DFT results

- ZrHf$_{3}$C$_{2}$N$_{2}$ (space group P4mm, tetragonal): HSE06 E$_{f}$ -1.49 eV per atom